| Crystal | Functional | Remark | Result |
|---|---|---|---|
| monolayer BiOI on TiN(100) | r²SCAN+rVV10 | - | unrelaxed work of separation W_sep 0.533 J/m^2; vertical separation d_z at the interface 3.21 Å; contact work function 2.84 eV; vacuum level shift on adding the 2D layer 1.14 eV |
| Sb(01-12) contact to single-layer MoSSe (S side down) | r²SCAN+rVV10 | - | unrelaxed work of separation W_sep 0.365 J/m^2; vertical separation d_z at the interface 3.45 Å; contact work function 4.33 eV |
| Fe(100) contact to single-layer MoSSe (Se side down) | r²SCAN+rVV10 | - | unrelaxed work of separation W_sep 1.108 J/m^2; vertical separation d_z at the interface 2.444 Å; contact work function 3.842 eV; vacuum level shift on adding the 2D layer 1.143 eV |
| Ru(10-10) contact to single-layer HfSe2 | r²SCAN+rVV10 | - | unrelaxed work of separation W_sep 1.338 J/m^2; vertical separation d_z at the interface 2.131 Å; contact work function 4.894 eV; vacuum level shift on adding the 2D layer -0.016 eV |
| Y(10-10) contact to single-layer MoTe2 | r²SCAN+rVV10 | the sheet didn't stay whole | unrelaxed work of separation W_sep 1.76 J/m^2; vertical separation d_z at the interface 2.35 Å; contact work function 3.45 eV; vacuum level shift on adding the 2D layer 0.949 eV |
| Re(0001) contact to single-layer Bi2Te3 | r²SCAN+rVV10 | - | unrelaxed work of separation W_sep 1.698 J/m^2; vertical separation d_z at the interface 2.411 Å; contact work function 4.882 eV; vacuum level shift on adding the 2D layer -0.506 eV |
| Ir(110) contact to single-layer PtSe2 | r²SCAN+rVV10 | - | unrelaxed work of separation W_sep 2.038 J/m^2; vertical separation d_z at the interface 2.19 Å; contact work function 4.899 eV |
| monolayer MoTe2 on NiSi2(111) | r²SCAN+rVV10 | - | unrelaxed work of separation W_sep 0.457 J/m^2; vertical separation d_z at the interface 3.045 Å; contact work function 4.491 eV; vacuum level shift on adding the 2D layer -0.210 eV |
| monolayer WSSe (Se side down) on Ni(100) | r²SCAN+rVV10 | - | unrelaxed work of separation W_sep 1.23 J/m^2; vertical separation d_z at the interface 2.22 Å; contact work function 5.05 eV; vacuum level shift on adding the 2D layer -0.104 eV |
| Mo(111) contact to single-layer Bi2Te3 | r²SCAN+rVV10 | the sheet didn't stay whole | unrelaxed work of separation W_sep 2.84 J/m^2; vertical separation d_z at the interface 1.20 Å; contact work function 4.06 eV; vacuum level shift on adding the 2D layer 0.395 eV |
| NiAl(110) contact to single-layer MoTe2 | r²SCAN+rVV10 | - | unrelaxed work of separation W_sep 0.714 J/m^2; vertical separation d_z at the interface 2.68 Å; contact work function 4.89 eV; vacuum level shift on adding the 2D layer -0.663 eV |
| ZrSiSe contact to single-layer MoTe2 | r²SCAN+rVV10 | - | unrelaxed work of separation W_sep 0.301 J/m^2; vertical separation d_z at the interface 3.58 Å; contact work function 4.88 eV; vacuum level shift on adding the 2D layer -0.0260 eV |
| monolayer GaS on AuAl2(111) | r²SCAN+rVV10 | - | unrelaxed work of separation W_sep 0.324 J/m^2; vertical separation d_z at the interface 2.92 Å; contact work function 4.40 eV; vacuum level shift on adding the 2D layer -0.262 eV |
| TaSe2 contact to single-layer SnSe | r²SCAN+rVV10 | - | unrelaxed work of separation W_sep 0.417 J/m^2; vertical separation d_z at the interface 3.10 Å; contact work function 5.59 eV; vacuum level shift on adding the 2D layer -0.710 eV |
| TiC(100) contact to single-layer SnS | r²SCAN+rVV10 | - | unrelaxed work of separation W_sep 0.607 J/m^2; vertical separation d_z at the interface 2.95 Å; contact work function 4.64 eV; vacuum level shift on adding the 2D layer -0.126 eV |
| In(101) contact to single-layer arsenene | r²SCAN+rVV10 | - | unrelaxed work of separation W_sep 0.453 J/m^2; vertical separation d_z at the interface 3.012 Å; contact work function 3.910 eV; vacuum level shift on adding the 2D layer 0.227 eV |